According to SCAN, WRh2Al (P4/mmm) (+2% biaxial strain in the (100) plane, other dimensions held) (remark: doubtful: the differences between the cells may be largely numerical noise or rounding) has an E_strain of 19.02 meV atom⁻¹.